{"compound": "MgZn4Se5", "space_group": "P3m1", "method": "DFT (r2SCAN)", "highest phonon frequency [cm-1]": 341, "highest longitudinal phonon frequency at gamma [cm-1]": 341, "mean phonon frequency [cm-1]": 161, "Debye temperature of the mean phonon frequency [K]": 308, "widest phonon gap [cm-1]": 43, "zero point energy [meV/atom]": 29.9}